Calculations on Ca2Rh2In3 (space group C2/m) with r²SCAN yield an interband contribution to ε2 at 3 eV of 12 and an interband contribution to ε2 at 5 eV of 5.5.
Calculations on Ba2MgPd3Sn4 (space group P-4m2) with r²SCAN yield an interband contribution to ε2 at 3 eV of 7.3 and an interband contribution to ε2 at 5 eV of 5.8.
Calculations on CrB (space group Cmcm) with r²SCAN yield an interband contribution to ε2 at 0.5 eV of 117, an interband contribution to ε2 at 0.75 eV of 61, an interband contribution to ε2 at 1 eV of 55, an interband contribution to ε2 at 1.25 eV of 42, an interband contribution to ε2 at 1.5 eV of 28 and an interband contribution to ε2 at 2 eV of 17.
With r²SCAN, we obtain for Ag9Au2Zn (space group P4/mmm) an interband contribution to ε2 at 0.5 eV of 100, an interband contribution to ε2 at 0.75 eV of 31, an interband contribution to ε2 at 1 eV of 12, an interband contribution to ε2 at 1.25 eV of 5.7, an interband contribution to ε2 at 1.5 eV of 3.3 and an interband contribution to ε2 at 2 eV of 1.6.
With r²SCAN, we obtain for EuAuIn4 (space group Cmcm) an interband contribution to ε2 at 3 eV of 12 and an interband contribution to ε2 at 5 eV of 3.5.
Calculations on Ti5Sn3Se (space group P63/mcm) with r²SCAN yield an interband contribution to ε2 at 0.5 eV of 65, an interband contribution to ε2 at 0.75 eV of 47, an interband contribution to ε2 at 1 eV of 33, an interband contribution to ε2 at 1.25 eV of 23, an interband contribution to ε2 at 1.5 eV of 22 and an interband contribution to ε2 at 2 eV of 16.
With r²SCAN, we obtain for YRhB4 (space group Pbam) an interband contribution to ε2 at 0.5 eV of 29, an interband contribution to ε2 at 0.75 eV of 23, an interband contribution to ε2 at 1 eV of 18, an interband contribution to ε2 at 1.25 eV of 18, an interband contribution to ε2 at 1.5 eV of 15 and an interband contribution to ε2 at 2 eV of 15.
Calculations on ScRhSn (space group P6_3/mmc) with r²SCAN yield an interband contribution to ε2 at 0.5 eV of 26, an interband contribution to ε2 at 0.75 eV of 16, an interband contribution to ε2 at 1 eV of 9.5, an interband contribution to ε2 at 1.25 eV of 12, an interband contribution to ε2 at 1.5 eV of 19 and an interband contribution to ε2 at 2 eV of 15.
Calculations on Sr2CuAu4Ga3 (space group P-4m2) with r²SCAN yield an interband contribution to ε2 at 0.5 eV of 60, an interband contribution to ε2 at 0.75 eV of 34, an interband contribution to ε2 at 1 eV of 31, an interband contribution to ε2 at 1.25 eV of 26, an interband contribution to ε2 at 1.5 eV of 25 and an interband contribution to ε2 at 2 eV of 15.
Calculations on Ba2MgAg3As4 (space group P-4m2) with r²SCAN yield an interband contribution to ε2 at 3 eV of 12 and an interband contribution to ε2 at 5 eV of 7.2.
With r²SCAN, we obtain for V2Cr2C3 (space group C2/m) an interband contribution to ε2 at 0.5 eV of 94, an interband contribution to ε2 at 0.75 eV of 40, an interband contribution to ε2 at 1 eV of 46, an interband contribution to ε2 at 1.25 eV of 32, an interband contribution to ε2 at 1.5 eV of 25 and an interband contribution to ε2 at 2 eV of 21.
Calculations on PdZn3 (space group I4/mmm) with r²SCAN yield an interband contribution to ε2 at 0.5 eV of 71, an interband contribution to ε2 at 0.75 eV of 23, an interband contribution to ε2 at 1 eV of 11, an interband contribution to ε2 at 1.25 eV of 6.4, an interband contribution to ε2 at 1.5 eV of 4.5 and an interband contribution to ε2 at 2 eV of 9.9.
Calculations on La6Mg4Pd13 (space group Im-3m) with r²SCAN yield an interband contribution to ε2 at 3 eV of 12 and an interband contribution to ε2 at 5 eV of 7.1.
Calculations on LaZn10Al2 (space group Fmmm) with r²SCAN yield an interband contribution to ε2 at 3 eV of 15 and an interband contribution to ε2 at 5 eV of 5.1.
Calculations on FeB-type YCu (space group Pnma) with r²SCAN yield an interband contribution to ε2 at 3 eV of 7.3 and an interband contribution to ε2 at 5 eV of 4.6.
With r²SCAN, we obtain for Ti5In2Sb (space group I4/mmm) an interband contribution to ε2 at 0.5 eV of 58, an interband contribution to ε2 at 0.75 eV of 48, an interband contribution to ε2 at 1 eV of 42, an interband contribution to ε2 at 1.25 eV of 30, an interband contribution to ε2 at 1.5 eV of 25 and an interband contribution to ε2 at 2 eV of 22.
With r²SCAN, we obtain for PdCuAuIn (space group F-43m) an interband contribution to ε2 at 0.5 eV of 19, an interband contribution to ε2 at 0.75 eV of 4.7, an interband contribution to ε2 at 1 eV of 2.0, an interband contribution to ε2 at 1.25 eV of 1.1, an interband contribution to ε2 at 1.5 eV of 0.77 and an interband contribution to ε2 at 2 eV of 4.1.
Calculations on La6BiAs2Se3 (space group C2/m) with r²SCAN+rVV10 yield an interband contribution to ε2 at 3 eV of 6.2 and an interband contribution to ε2 at 5 eV of 7.7.
Calculations on La6GeSe5 (space group C2/m) with r²SCAN+rVV10 yield an interband contribution to ε2 at 0.5 eV of 8.4, an interband contribution to ε2 at 0.75 eV of 2.2, an interband contribution to ε2 at 1 eV of 1.2, an interband contribution to ε2 at 1.25 eV of 0.91, an interband contribution to ε2 at 1.5 eV of 1.2 and an interband contribution to ε2 at 2 eV of 5.2.
With r²SCAN, we obtain for Mo4InGaC2 (space group P-6m2) an interband contribution to ε2 at 3 eV of 18 and an interband contribution to ε2 at 5 eV of 9.5.
With r²SCAN+rVV10, we obtain for La3MgO (space group Pmmm) an interband contribution to ε2 at 3 eV of 6.4 and an interband contribution to ε2 at 5 eV of 4.5.
Calculations on RuSn6Bi2 (space group P-62m) with r²SCAN+rVV10 yield an interband contribution to ε2 at 0.5 eV of 94, an interband contribution to ε2 at 0.75 eV of 64, an interband contribution to ε2 at 1 eV of 69, an interband contribution to ε2 at 1.25 eV of 57, an interband contribution to ε2 at 1.5 eV of 43 and an interband contribution to ε2 at 2 eV of 31.
Calculations on La3Pt8Ge3 (space group C2/m) with r²SCAN yield an interband contribution to ε2 at 0.5 eV of 71, an interband contribution to ε2 at 0.75 eV of 41, an interband contribution to ε2 at 1 eV of 37, an interband contribution to ε2 at 1.25 eV of 31, an interband contribution to ε2 at 1.5 eV of 24 and an interband contribution to ε2 at 2 eV of 17.
Calculations on FeCuZn (space group I4mm) with r²SCAN yield an interband contribution to ε2 at 3 eV of 10 and an interband contribution to ε2 at 5 eV of 6.7.